{"compound": "Na(110)/Sc-terminated ScB2(0001) interface", "method": "r2SCAN+rVV10", "interfacial work of separation [J m-2]": 1.01, "effective work of adhesion min(W_sep, 2γ_metal) [J m-2]": 0.53, "Young contact angle θY [°]": 0, "interfacial distance [Å]": 3.13}
{"compound": "Ga2ZnSe4", "space_group": "#111", "system": "V_Se center", "method": "r2SCAN with HSE06 band edges", "remark": "further charges may be stable", "(2+/0) level relative to the valence band maximum [eV]": 0.87, "(2+/0) level's depth below the conduction band minimum [eV]": 1.30, "(0/2-) level relative to the valence band maximum [eV]": 1.94, "(0/2-) level's depth below the conduction band minimum [eV]": 0.23}
{"compound": "Ta4InGa", "space_group": "C2/m", "method": "PBEsol", "mean atomic volume [Å³/atom]": 18}
{"compound": "LaHf2Rh2", "space_group": "I4/mmm", "method": "r2SCAN", "unscreened plasma frequency [eV]": 3.63, "root mean square (RMS) electron velocity on the Fermi surface [×10⁵ m/s]": 3.74, "ρλ [×10⁻¹⁶ Ω m²]": 15.0, "ωp,min [eV]": 2.92, "plasma frequency along the direction where it is highest [eV]": 3.93, "resistivity scaling figure of merit ρλ for the best axis [×10⁻¹⁶ Ω m²]": 13.0}
{"compound": "VHf5C6", "space_group": "#12", "method": "PBEsol+DMFT", "largest screened d-shell local moment in the paramagnetic phase [μB]": 0.185, "maximum instantaneous local moment of a d shell [μB]": 1.735, "effective mass enhancement": 1.103}
{"compound": "SrFe3(CO3)4", "space_group": "R3", "method": "r2SCAN+U", "remark": "has imaginary modes; may be too low, without LO-TO splitting", "highest lattice vibrational frequency [cm-1]": 1595}
{"compound": "V2InO6", "space_group": "#2", "system": "at 300 K", "method": "r2SCAN+U", "κL [W/m·K]": 4.7, "monoisotopic lattice thermal conductivity [W/m·K]": 4.7, "κph with boundary scattering for 100 nm grains [W/m·K]": 3.4, "phononic thermal diffusivity [mm²/s]": 1.8, "isochoric heat capacity Cv [MJ/(m³ K)]": 2.68, "heat-capacity-weighted anharmonic phonon linewidth as a percentage of frequency": 2.9}
{"compound": "InPd4Sc5", "space_group": "#123", "method": "r2SCAN", "hyperbolic bandwidth [eV]": 0.00, "average interband dielectric loss factor ε″ over the 800–2500 nm band": 18}
{"compound": "InIrO4", "space_group": "I41md", "method": "r2SCAN", "αs (opaque sample) [%]": 69, "light transmittance τv of a 10 nm layer [%]": 55, "hyperbolic bandwidth [eV]": 0.00, "average interband dielectric loss factor ε″ over the 800–2500 nm band": 11}
{"compound": "C16H11IO", "space_group": "#1", "method": "G0W0+BSE", "lowest direct exciton binding energy [eV]": 1.723, "energy of the first bright exciton [eV]": 3.393}
{"compound": "GaH2P3O10·2H2O", "space_group": "#13", "system": "electron transport", "method": "HSE06+SOC", "Seebeck coefficient at 300 K and a carrier concentration of 1e+18 cm⁻³ [μV/K]": -407, "Seebeck coefficient at 300 K and a carrier concentration of 1e+19 cm⁻³ [μV/K]": -216, "Seebeck coefficient at 300 K and a carrier concentration of 1e+20 cm⁻³ [μV/K]": -69}
{"compound": "Al5Ag6", "space_group": "#8", "method": "r2SCAN", "compression modulus [GPa]": 102}
{"compound": "WBaO3F2", "space_group": "#4", "system": "gap: HSE06, wavelength: 355, thickness: 500", "method": "r2SCAN with independent particles and HSE06's gap", "spread in the absorption edge across light polarizations [eV]": 0.32, "absorption coefficient at 355 nm [per μm]": 0.00, "photovoltaic efficiency limit for an absorber thickness of 500 nm [%]": 0.0, "independent-particle electronic dielectric constant": 3.19, "Abbe number (νd)": 33.6}
{"compound": "Rb2S3", "space_group": "#36", "method": "r2SCAN+SOC", "intrinsic carrier concentration at 900 K [cm⁻³]": 1.7e+16}
{"compound": "Eu2SnBr6", "space_group": "R-3m", "method": "HSE06", "calculated Eg^dir [eV]": 1.71}
{"compound": "Pn-3m Cu2O(111)/P63/mmc K3Sb(0001)", "method": "r2SCAN+rVV10 with HSE06 band edges", "hole barrier from Cu2O into K3Sb [eV]": 0.0758, "electron barrier from K3Sb into Cu2O [eV]": 1.16}
{"compound": "Sr2Li3NaSe4", "space_group": "#8", "method": "r2SCAN", "orientationally averaged electronic relative permittivity εr,∞": 4.255, "orientationally averaged refractive index in the long-wavelength limit": 2.063}
{"compound": "ZnRhYGe2", "space_group": "#119", "method": "HSE06", "calculated electronic band gap [eV]": 0.0}
{"compound": "MoWSe2S2", "space_group": "#164", "method": "r2SCAN+rVV10", "B/G": 1.42, "speed of sound (longitudinal) [km/s]": 3.86, "transverse speed of sound [km/s]": 2.33, "average sound velocity [km/s]": 2.58, "Debye temperature θD [K]": 286, "κL,min [W/m·K]": 0.66}
{"compound": "Hg4ZnSnSe4Te2", "space_group": "#8", "system": "at 4 GPa", "method": "r2SCAN", "lowest zone-center optical phonon frequency (negative if imaginary) [cm-1]": 13.47}
{"compound": "amorphous Al28Si27K25B20 oxide", "method": "r2SCAN+rVV10", "remark": "a learned potential made the glass", "optical dielectric constant": 2.26, "ε(0)": 6.16}
{"compound": "USm2K2Se6", "space_group": "#12", "method": "r2SCAN+rVV10", "nearest-neighbour bond length d(U–Se) [Å]": 2.84, "nearest-neighbour bond length d(Sm–Se) [Å]": 2.92, "nearest-neighbour bond length d(K–Se) [Å]": 3.30}
{"compound": "ZrBaO3", "space_group": "#74", "method": "r2SCAN", "E above hull [meV atom⁻¹]": 0.0, "cohesive energy of the solid [eV atom⁻¹]": 6.85, "crystal density [g/cm³]": 6.18, "experiment": "ZrBaO3 (perovskite type, Pm-3m): density = 6.232 g/cm³ (X-ray cell volume)"}
{"compound": "Ca(VO)2(PO4)2·4H2O", "space_group": "P1", "method": "r2SCAN+U", "E above hull [meV atom⁻¹]": 0.0, "crystal density [g/cm³]": 2.86}